CoHPO3·H2O (Pca21) | the RPA on the spins' coupling (on r2SCAN+U's orbitals) (remark: too small to rank the orders) | RPA ferromagnetic stabilization energy 0.0 meV per magnetic atom